Calculated properties

PBEsol+DMFT run on CrRu5 in Cmmm finished: Sommerfeld coefficient γ = 22.416 mJ/(mol K²)
DFT-r2SCAN run on 2H-silicon carbide (SiC) in P6_3mc, hexagonal wurtzite as starting point finished: lowest q = 0 optical phonon frequency ν_opt (minus sign if imaginary) = 271.3 cm-1, mean linear thermal expansivity at 300 K = 2.284 ppm/K, basal-plane linear expansion coefficient α⊥ at 300 K = 2.232 ppm/K, linear expansion coefficient α∥c at 300 K = 2.388 ppm/K, macroscopic Grüneisen parameter at 300 K = 0.729, constant-pressure heat capacity at 300 K = 26.68 J/(mol K) [experiment: SiC (4H, P63mc): linear thermal expansion coefficient 4.68 10⁻⁶/K (along c); SiC (6H, P63mc): linear thermal expansion coefficient 4.2 10⁻⁶/K (in the basal plane, 273 to 696 K); SiC (phase not stated): Grüneisen parameter 0.76 (300 K), heat capacity 26.8 J/(mol K) (ceramic, 298 K, sintered); SiC (α, P63mc): linear thermal expansion coefficient 4.5 10⁻⁶/K (298 to 1273 K, porous ceramic)]
DFT-r2SCAN run on In6ZrSc in P4/mmm finished: E_above_hull = 20 meV atom⁻¹, cohesive energy = 3.36 eV per atom, electronic density of states at the Fermi level N(EF) = 0.35 per eV per atom, unrenormalized Sommerfeld coefficient γ0 = 6.56 mJ/(mol K²), crystallographic density Dx = 7.62 g cm⁻³
DFT-r2SCAN run on Ti3VN4 in Pm-3m finished: vib. entropy (50 K) = 1.6 J/(mol K), vib. entropy (100 K) = 18.4 J/(mol K), vib. entropy (200 K) = 71.2 J/(mol K), vib. entropy (298 K) = 122.4 J/(mol K), vib. entropy (600 K) = 240.0 J/(mol K), vib. entropy (1000 K) = 336.8 J/(mol K)
r²SCAN+rVV10 run on La3RuTe in Pnma finished: E_above_hull = 10 meV atom⁻¹, cohesive energy = 5.28 eV per atom, electronic density of states at the Fermi level N(EF) = 0.81 per eV per atom, unrenormalized Sommerfeld coefficient γ0 = 9.50 mJ/(mol K²), crystallographic density Dx = 7.11 g cm⁻³, formation energy with SOC = -0.900 eV per atom
DFT-r2SCAN run on SnZr2N in R-3m finished: E_above_hull = 116 meV atom⁻¹, cohesive energy = 6.02 eV per atom, electronic density of states at the Fermi level N(EF) = 0.45 per eV per atom, unrenormalized Sommerfeld coefficient γ0 = 4.20 mJ/(mol K²), crystallographic density Dx = 7.49 g cm⁻³, formation energy with SOC = -1.159 eV per atom
DFT-r2SCAN run on La3Ir2 in R-3 finished: E_above_hull = 10 meV atom⁻¹, cohesive energy = 5.94 eV per atom, electronic density of states at the Fermi level N(EF) = 0.80 per eV per atom, unrenormalized Sommerfeld coefficient γ0 = 9.35 mJ/(mol K²), crystallographic density Dx = 9.97 g cm⁻³, formation energy with SOC = -0.709 eV per atom
r²SCAN+U run on Cr2TiO5 in Cmcm finished: vib. entropy (50 K) = 2.4 J/(mol K), vib. entropy (100 K) = 16.8 J/(mol K), vib. entropy (200 K) = 65.6 J/(mol K), vib. entropy (298 K) = 115.2 J/(mol K), vib. entropy (600 K) = 231.2 J/(mol K), vib. entropy (1000 K) = 327.2 J/(mol K)
DFT-r2SCAN run on ReNa5O6 in C2/m finished: vib. entropy (50 K) = 16 J/(mol K), vib. entropy (100 K) = 59 J/(mol K), vib. entropy (200 K) = 160 J/(mol K), vib. entropy (298 K) = 246 J/(mol K), vib. entropy (600 K) = 431 J/(mol K), vib. entropy (1000 K) = 577 J/(mol K)
DFT-r2SCAN run on Al6Sr4O12S in I-43m finished: vib. entropy (50 K) = 48 J/(mol K), vib. entropy (100 K) = 143 J/(mol K), vib. entropy (200 K) = 320 J/(mol K), vib. entropy (298 K) = 469 J/(mol K), vib. entropy (600 K) = 798 J/(mol K), vib. entropy (1000 K) = 1072 J/(mol K)
r²SCAN+rVV10 run on Pt2CoTe6 in P-31m finished: E_above_hull = 0.0 meV atom⁻¹, cohesive energy = 3.94 eV per atom, electronic density of states at the Fermi level N(EF) = 0.19 per eV per atom, unrenormalized Sommerfeld coefficient γ0 = 3.96 mJ/(mol K²), crystallographic density Dx = 9.28 g cm⁻³, formation energy with SOC = -0.341 eV per atom
DFT-r2SCAN run on InBiSr2O6 in P2_1/c finished: vib. entropy (50 K) = 19 J/(mol K), vib. entropy (100 K) = 70 J/(mol K), vib. entropy (200 K) = 168 J/(mol K), vib. entropy (298 K) = 245 J/(mol K), vib. entropy (600 K) = 403 J/(mol K), vib. entropy (1000 K) = 526 J/(mol K)